| Formula | Symmetry | Case | measured | Functional | Remark | Result |
|---|---|---|---|---|---|---|
| orthorhombic GeS$_{2}$ | Fdd2 | - | refractive index = 2.25 (orthorhombic, single crystal, least principal value, yellow light) | r2SCAN and r2SCAN+rVV10 | - | optical dielectric constant 4.84; ionic part of the relative permittivity 2.17; RI 2.20; birefringence magnitude 0.195; reflectivity below the band gap 0.140; electronic polarizability 10.2 Å³ per formula unit |
| Ni2AgIn | P-3m1 | Mg substituting for In (6-fold site), 1 in 9 | - | r²SCAN | - | a 5.087 Å; c-axis length 8.722 Å; mean dopant–neighbour distance over the 6 closest atoms 2.548 Å; change in average atomic volume -0.455 % |
| Cs$_{3}$Cu$_{2}$I$_{5}$ | Pnma | - | band gap = 3.8 eV (single crystal) | rev-vdW-DF2 | - | calculated E$_{gap}$ 2.43 eV |
| TaSi$_{2}$ (001) surface | I4/mmm | outermost layer Si, subsurface Ta | TaSi2 (P6222): work function = 4.71 eV (298 K) | r²SCAN | - | work function Φ 4.15 eV |
| Zr2O(PO4)2 | Cmce | - | - | r²SCAN | - | average Zr vibrational frequency ω$_{av}$ 235 cm^-1; average P vibrational frequency ω$_{av}$ 658 cm^-1; average O vibrational frequency ω$_{av}$ 498 cm^-1 |
| Rb2Ag2F5 | P4/mmm | - | - | r²SCAN | - | saturation magnetization 0.019 T; spin polarisation at the Fermi level -15 % |
| Bi$_{3}$Te$_{2}$S | P-3m1 | - | - | HSE06 with spin-orbit coupling | - | HSE06 band-gap energy (SOC included) 0.05 eV; VB-edge spin splitting Δ$_{v}$ from HSE06 0.000 meV; VBM k-linear spin-splitting strength (HSE06+SOC) 0.00 eV Å; Rashba contribution to the spin texture at the valence band edge (HSE06) 0.00 %; HSE06 spin-splitting energy ΔE at the CBM 0.000 meV; linear-in-k spin-splitting parameter of the conduction band edge from HSE06 0.00 eV Å |
| TiNiSi-type LaPtSn | Pnma | - | - | r²SCAN | - | ε$_{2}$^inter(0.5 eV) 35; ε$_{2}$^inter(0.75 eV) 28; ε$_{2}$^inter(1 eV) 26; ε$_{2}$^inter(1.25 eV) 22; ε$_{2}$^inter(1.5 eV) 19; ε$_{2}$^inter(2 eV) 12 |
| alpha-SnS | Pnma | -2.4% biaxial strain in the (010) plane | - | r²SCAN | - | d$_{max}$ from S to its first coordination shell 2.651 Å; ε$_{zz}$ (z normal to the (010) plane) 1.401 % |
| MgHgCd$_{2}$S$_{4}$ | I-42m | - | - | r2SCAN with spin–orbit coupling | - | band gap E$_{g}$ including spin-orbit coupling (r2SCAN) 1.64 eV |
| AsO$_{2}$ | Pnma | - | - | r2SCAN+rVV10 | - | E$_{exfol}$ 58.4 meV/Å^2; exfoliation energy 185 meV/atom; monolayer ionization energy 9.01 eV; single-layer electron affinity 4.55 eV; vertical distance between the top and bottom atoms of a layer 5.49 Å |
| Sc$_{3}$Ag$_{3}$Sb$_{4}$ | I-43d | - | - | r²SCAN | - | E$_{hull}$ 221 meV/atom; energy of cohesion 3.54 eV atom⁻¹; calculated density 6.96 g/cc; formation enthalpy with spin-orbit coupling -0.451 eV atom⁻¹ |
| CoSi(BO3)2 | R-3 | - | - | r2SCAN+U | - | modulus of rigidity (G) 111 GPa; elastic modulus 280 GPa; Poisson coefficient 0.26; calculated density 4.12 g/cc; hydrostatic bulk modulus 188 GPa; universal elastic anisotropy (A$_{U}$) 1.2 |
| CaLaInGa | F-43m | - | - | MACE-MPA-0 (machine-learned potential) | - | longitudinal sound velocity v$_{l}$ (polycrystalline) 3.630 km/s; v$_{t}$ (polycrystal) 2.019 km/s; θ$_{D}$ from the mean sound velocity 221.7 K |
| zircon-type ScAsO$_{4}$ | - | - | - | r²SCAN | - | incompressibility 162 GPa |
| MoGaAl | P1 | - | - | r²SCAN | - | unscreened free-carrier plasma energy ħω_p 1.86 eV; minimum unscreened ħω_p over polarizations 1.65 eV; lowest plasmon frequency 18.47 eV; solar absorptance of an opaque sample 49 %; visible light transmittance of a 10 nm film 21 %; spectral width of the indefinite-permittivity range 0.00 eV |
| Sc2SiS | Cmcm | (001) surface, ending in Sc2SiS over Sc2SiS | - | r²SCAN | - | perpendicular relaxation of the outermost silicon atoms away from the slab's central plane 0.11 Å; perpendicular relaxation of the outermost sulfur atoms away from the slab's central plane 0.04 Å |
| downeyite (SeO$_{2}$) | - | - | refractive index = 1.76 (at 589 nm) | M11-L | - | photon energy at which the absorption coefficient reaches 10 μm⁻¹ 4.636 eV; optical reflectivity at a wavelength of 589 nm 12.29 %; n at 589 nm 2.079; absorption index k at 589 nm 0.000; n at 193 nm 1.959; absorption index k at 193 nm 1.220 |
| Tl$_{3}$Cu$_{2}$Br$_{2}$Cl$_{5}$ | I4/mmm | - | - | r2SCAN+U+rVV10 | - | formation energy from the elements -0.87 eV atom⁻¹ |
| La$_{6}$CuAuAl$_{6}$Si$_{4}$ | P-62m | +3% biaxial strain in the (0001) plane | - | r²SCAN | - | cell volume per atom 23.2 Å^3/atom |
| ScTa$_{2}$S$_{4}$ | Imm2 | - | - | r²SCAN | - | modulus of rigidity (G) 62.6 GPa; elastic modulus 158 GPa; Poisson coefficient 0.26; calculated density 6.91 g/cc; hydrostatic bulk modulus 108 GPa; universal elastic anisotropy (A$_{U}$) 0.58 |
| MgC$_{2}$ | P4$_{2}$/mnm | - | - | r²SCAN | - | mean Bader effective charge Q$_{B}$ of Mg 1.73 e; mean Bader effective charge Q$_{B}$ of C -0.87 e |
| HfZrZn$_{2}$ | P4mm | - | - | PBEsol | - | lowest zone-center optical phonon frequency (negative if imaginary) 96.40 cm^-1; phonon-limited in-plane resistivity ρ$_{ab}$ at room temperature 24.99 μΩ cm; c-axis electron-phonon resistivity at room temperature 59.04 μΩ cm; electron-phonon coupling constant λ 0.531; electronic mean free path at room temperature 4.971 nm |
| double perovskite Ca2CoO6W | - | - | - | r2SCAN+U | - | average Ca vibrational frequency ω$_{av}$ 211 cm^-1; average Co vibrational frequency ω$_{av}$ 207 cm^-1; average W vibrational frequency ω$_{av}$ 193 cm^-1; average O vibrational frequency ω$_{av}$ 432 cm^-1 |
| WNi2Al3 | P4/mmm | - | - | PBEsol | - | second-order elastic constant C$_{33}$ 232.7 GPa; second-order elastic constant C$_{44}$ 121.8 GPa; unscreened plasma energy averaged over polarisation directions 4.553 eV; basal-plane Drude plasma energy ħω_p 4.614 eV; c-axis Drude plasma frequency 4.428 eV; directionally averaged resistivity–mean free path product 14.12 10⁻¹⁶ Ω m² |
| BaCu2SnS4 | C2 | holes | - | HSE06 with spin–orbit coupling | - | peak relaxation-time-normalized power factor at room temperature 18 ×10¹⁰ W/(m K² s); peak relaxation-time-normalized power factor at 600 K 34 ×10¹⁰ W/(m K² s); peak relaxation-time-normalized power factor at 900 K 43 ×10¹⁰ W/(m K² s) |
| Mn2Ir2Co2GaSi | P-4m2 | +0.75% biaxial strain in the (001) plane | - | HSE06 | - | cell volume per atom 13.0 Å^3/atom |
| monolayer ZrSe3 on Ag(111) | - | - | - | r2SCAN+rVV10 | the sheet didn't stay whole | unrelaxed W$_{sep}$ 1.202 J/m2; equilibrium interlayer distance d$_{eq}$ 2.606 Å; contact work function 4.503 eV; vacuum level shift on adding the 2D layer 0.422 eV |
| MnRu$_{4}$Pb$_{3}$ | I4/mmm | +1.6% biaxial strain in the (001) plane | - | MACE-MPA-0 (machine-learned potential) | - | energy relative to the unstrained structure 6.502 meV/atom; average of the two in-plane principal stresses (tension taken as positive) 3.749 GPa |
| PdPt$_{5}$P | P4/mmm | - | - | r²SCAN | - | Fermi-level density of states 0.74 per eV per atom |
| Fe$_{5}$CoPd$_{4}$ | Pmmm | - | - | r²SCAN | - | magnetic moment per atom 1.88 μ_B/atom |
| Rb$_{2}$SF$_{4}$Cl$_{2}$ | I4/m | - | - | PBEsol | - | average high-frequency dielectric constant 2.554; mean long-wavelength refractive index 1.598; extraordinary minus ordinary refractive index 0.258; lowest zone-center optical phonon frequency (negative if imaginary) -27.85 cm^-1 |